First-principles data

Compound & Symmetry & System & Functional & Remark & Result \\
\hline
AuInTe2 & I-42m, tetragonal & p-type conduction & HSE06 with spin–orbit coupling & - & (S²σ/τ)_max at T = 300 K 17 ×10¹⁰ W/(m K² s); (S²σ/τ)_max at T = 600 K 34 ×10¹⁰ W/(m K² s); (S²σ/τ)_max at T = 900 K 43 ×10¹⁰ W/(m K² s) \\
copper zinc tin sulfide (Cu2ZnSnS4) & P-42c, tetragonal & n-type carriers & HSE06 with spin–orbit coupling & - & (S²σ/τ)_max at T = 300 K 3.2 ×10¹⁰ W/(m K² s); (S²σ/τ)_max at T = 600 K 11 ×10¹⁰ W/(m K² s); (S²σ/τ)_max at T = 900 K 21 ×10¹⁰ W/(m K² s) \\
K2Zr(BO3)2 & R-3m, rhombohedral & p-type conduction & r2SCAN with spin–orbit coupling & - & (S²σ/τ)_max at T = 300 K 9.4 ×10¹⁰ W/(m K² s); (S²σ/τ)_max at T = 600 K 18 ×10¹⁰ W/(m K² s); (S²σ/τ)_max at T = 900 K 27 ×10¹⁰ W/(m K² s) \\
BeZnSi2As4 & I-4, tetragonal & p-type conduction & HSE06 with spin–orbit coupling & - & (S²σ/τ)_max at T = 300 K 8.9 ×10¹⁰ W/(m K² s); (S²σ/τ)_max at T = 600 K 34 ×10¹⁰ W/(m K² s); (S²σ/τ)_max at T = 900 K 68 ×10¹⁰ W/(m K² s) \\
FeGeS & P21/c & holes & r2SCAN with spin–orbit coupling & The undoped crystal's own electrons and holes change the coefficient by 10 μV/K or more up to 10¹⁹ per cm³ at 600 K and up to 10²⁰ at 900 K, and the second set's often at heavier doping and lower temperature too. Those values, of which some even have their sign reversed, hang on the gap, and on giving electrons and holes the same relaxation time. r2SCAN usually makes a gap too narrow & (S²σ/τ)_max at T = 300 K 24 ×10¹⁰ W/(m K² s); (S²σ/τ)_max at T = 600 K 33 ×10¹⁰ W/(m K² s); (S²σ/τ)_max at T = 900 K 33 ×10¹⁰ W/(m K² s) \\
Ga2GeO5 & Cmcm, orthorhombic & n-type carriers & r2SCAN with spin–orbit coupling & - & (S²σ/τ)_max at T = 600 K 6.1 ×10¹⁰ W/(m K² s); (S²σ/τ)_max at T = 900 K 11 ×10¹⁰ W/(m K² s) \\
C40 chromium disilicide & P6_222, hexagonal & p-type conduction & r2SCAN with spin–orbit coupling & The undoped crystal's own electrons and holes change the coefficient by 10 μV/K or more up to 10¹⁹ per cm³ at 600 K and up to 10²⁰ at 900 K, and the second set's often at heavier doping and lower temperature too. Those values hang on the gap, and on giving electrons and holes the same relaxation time. HSE06 gives these bands a gap of 1.37 eV & peak relaxation-time-normalized power factor at 300 K with S at least 100 μV K⁻¹ in absolute value 14 ×10¹⁰ W/(m K² s) \\
Sr2TaO3N & Cmcm, orthorhombic & n-type carriers & HSE06 with spin–orbit coupling & - & (S²σ/τ)_max at T = 300 K 9.6 ×10¹⁰ W/(m K² s); (S²σ/τ)_max at T = 600 K 18 ×10¹⁰ W/(m K² s); (S²σ/τ)_max at T = 900 K 27 ×10¹⁰ W/(m K² s) \\
AgIn2SbTe2 & Cmc2_1, orthorhombic & n-type carriers & HSE06 with spin–orbit coupling & - & peak relaxation-time-normalized power factor at 300 K with S at least 100 μV K⁻¹ in absolute value 1.0 ×10¹⁰ W/(m K² s) \\
Ba2ZnB6O12 & P-1 & holes & HSE06 with spin–orbit coupling & - & (S²σ/τ)_max at T = 300 K 8.0 ×10¹⁰ W/(m K² s); (S²σ/τ)_max at T = 600 K 8.8 ×10¹⁰ W/(m K² s); (S²σ/τ)_max at T = 900 K 8.1 ×10¹⁰ W/(m K² s) \\
Ca2SnS4 & Pnma & holes & r2SCAN with spin–orbit coupling & - & (S²σ/τ)_max at T = 300 K 8.2 ×10¹⁰ W/(m K² s); (S²σ/τ)_max at T = 600 K 18 ×10¹⁰ W/(m K² s) \\
InGaTe3 & Cc, monoclinic & p-type conduction & r2SCAN with spin–orbit coupling & The undoped crystal's own electrons and holes change the coefficient by 10 μV/K or more up to 10¹⁸ per cm³ at 900 K, and the second set's often at heavier doping and lower temperature too. Those values hang on the gap, and on giving electrons and holes the same relaxation time. r2SCAN usually makes a gap too narrow. HSE06 gives these bands a gap of 1.18 eV & peak relaxation-time-normalized power factor at 300 K with S at least 100 μV K⁻¹ in absolute value 3.5 ×10¹⁰ W/(m K² s); peak relaxation-time-normalized power factor at 600 K with S at least 100 μV K⁻¹ in absolute value 14 ×10¹⁰ W/(m K² s) \\
Pd2Sb & Cmc21 & holes & HSE06 with spin–orbit coupling & - & (S²σ/τ)_max at T = 600 K 0.47 ×10¹⁰ W/(m K² s); (S²σ/τ)_max at T = 900 K 2.8 ×10¹⁰ W/(m K² s) \\
C7H5NO5Sr & P-1, triclinic & n-type carriers & HSE06 with spin–orbit coupling & The electrons are so heavy that they may hop rather than move in bands, which the calculation assumes & (S²σ/τ)_max at T = 300 K 4.7 ×10¹⁰ W/(m K² s); (S²σ/τ)_max at T = 600 K 5.0 ×10¹⁰ W/(m K² s); (S²σ/τ)_max at T = 900 K 5.3 ×10¹⁰ W/(m K² s) \\
Bi3O5 & P-1, triclinic & p-type conduction & r2SCAN with spin–orbit coupling & The undoped crystal's own electrons and holes change the coefficient by 10 μV/K or more up to 10¹⁸ per cm³ at 900 K, and the second set's often at heavier doping and lower temperature too. Those values hang on the gap, and on giving electrons and holes the same relaxation time. r2SCAN usually makes a gap too narrow. HSE06 gives these bands a gap of 2.10 eV & (S²σ/τ)_max at T = 300 K 12 ×10¹⁰ W/(m K² s); (S²σ/τ)_max at T = 600 K 17 ×10¹⁰ W/(m K² s); (S²σ/τ)_max at T = 900 K 17 ×10¹⁰ W/(m K² s) \\
BaLaGaS4 & P21/m & electrons & r2SCAN with spin–orbit coupling & - & (S²σ/τ)_max at T = 300 K 3.5 ×10¹⁰ W/(m K² s); (S²σ/τ)_max at T = 600 K 9.5 ×10¹⁰ W/(m K² s); (S²σ/τ)_max at T = 900 K 16 ×10¹⁰ W/(m K² s) \\